Calculated properties

SrPbH2O2ClBr (space group P3m1), +0.8% uniaxial strain along [11-20]; r2SCAN; theoretical bandgap 3.44 eV
orthorhombic Fe5Ni3 (space group Cmmm); r2SCAN; theoretical bandgap 0.00 eV